First-principles data

BaNi2O8P2 (R-3), evaluated at temperature T = 600 K by r²SCAN+U → phononic part of the thermal conductivity for heat flow along the crystallographic a axis 3.2 W/m-K, κL along b 3.2 W/m-K, c-axis lattice thermal conductivity 1.5 W/m-K
BaN8SrV4 (P-31m) by DFT-r2SCAN → hull distance 0.0 meV/atom, cohesive energy per atom 5.54 eV atom⁻¹, calculated density 4.35 g/cm³
AgCrS4Zr (Imma), evaluated at temperature T = 300 K by DFT-r2SCAN → κL along a in a single 100 nm grain 1.8 W/m-K, lattice thermal conductivity along the b axis within a single 100 nm grain 2.1 W/m-K, lattice contribution to the thermal conductivity along c within one grain of size 100 nm 1.0 W/m-K
tetragonal PdSe(001) on hexagonal MoSe2(0001) by r²SCAN+rVV10 with HSE06 band edges → valence band offset ΔEv (positive if lower in the substrate) 0.0668 eV, conduction band offset ΔEc (positive if lower in the substrate) -0.426 eV
Fe6SiSn (P4/mmm) by DFT-r2SCAN → atomic volume 13 A^3/atom
BaBi4Br2O6 (I4/mmm) by r²SCAN+rVV10 → electronic density of states at the Fermi level N(EF) 0.10 per eV per atom
CaNi2O8P2 (R-3), V_Ca^0 center, calculated in a cell of 52 atoms by r²SCAN+rVV10 → total spin moment per cell 2 μ_B, largest on-site spin moment 1.787 μ_B
Fe4PdZr (F-43m) by MACE-MPA-0 (machine-learned potential) → atomic volume 14 A^3/atom